We ran GGA-PBEsol on tetragonal AgCaSn3 (I4mm, no. 107) and found that its cell volume V (Z = 2) is 267.6 Å³.
We ran PET-MAD-S 1.6 (machine-learned potential) on tetragonal LaPd2Si2 (I4/mmm, no. 139) and found that its unit cell volume (Z = 2) is 181.8 Å³ and its volume per atom is 18.18 Å³.
When tetragonal Ba2O6SnTi (P4/mmm, no. 123) is calculated with AM05+U, the volume of the unit cell (10 atoms) is 135.7 Å³.
We ran GGA-PBEsol on rhombohedral AlAsIn5P5 (R3, no. 146) and found that its cell volume V (hexagonal axes) is 893.3 Å³ and its number of formula units Z is 3.
When triclinic Co5GeLa3O14 (P1, no. 1) is calculated with PBE+U, the unit cell volume (Z = 1) is 305.4 Å³.
When rock-salt CZr is calculated with DFT-LDA, the unit cell volume (8 atoms) is 99.51 Å³.
We ran PET-MAD-S 1.6 (machine-learned potential) on trigonal SeSn3Te2 (P-3m1, no. 164) and found that its unit cell volume is 369.3 Å³, its number of atoms in the cell is 12 and its volume per atom is 30.77 Å³.
We ran r2SCAN meta-GGA on ZrNb2CrC4 (R3m) (remark: doubtful) and found that its unit cell volume (hexagonal axes) is 267.2 Å³ and its number of atoms in the cell is 24.